Simulation summary

PaYS3 (space group Pnma) was studied in DFT (r2SCAN), where its energy above the hull (EAH) equals 21 meV atom⁻¹, its energy of cohesion equals 6.01 eV per atom, its electronic DOS g(E_F) equals 0.33 per eV per atom, its unenhanced Sommerfeld coefficient γ equals 3.85 mJ/(mol K²), its mass density equals 6.36 g/cm3 and its formation energy with SOC equals -2.131 eV per atom.
Mg2PtGa (space group P63/mmc) was studied in DFT (r2SCAN), where its energy above the hull (EAH) equals 0.0 meV atom⁻¹, its energy of cohesion equals 3.69 eV per atom, its electronic DOS g(E_F) equals 0.26 per eV per atom, its unenhanced Sommerfeld coefficient γ equals 2.48 mJ/(mol K²), its mass density equals 7.35 g/cm3 and its formation energy with SOC equals -0.699 eV per atom.
RuNd2NaO6 (space group P21/c) was studied in DFT (r2SCAN), where its heat capacity at 50 K and constant volume equals 34 J/(mol K), its heat capacity at 100 K and constant volume equals 86 J/(mol K), its heat capacity at 200 K and constant volume equals 161 J/(mol K), its heat capacity at 298 K and constant volume equals 199 J/(mol K), its heat capacity at 600 K and constant volume equals 234 J/(mol K) and its heat capacity at 1000 K and constant volume equals 244 J/(mol K).
ZrHf3BN3 (space group Pm-3m) was studied in DFT (r2SCAN), where its energy above the hull (EAH) equals 8 meV atom⁻¹, its energy of cohesion equals 7.35 eV per atom, its electronic DOS g(E_F) equals 0.26 per eV per atom, its unenhanced Sommerfeld coefficient γ equals 4.96 mJ/(mol K²), its mass density equals 11.53 g/cm3 and its formation energy with SOC equals -1.678 eV per atom.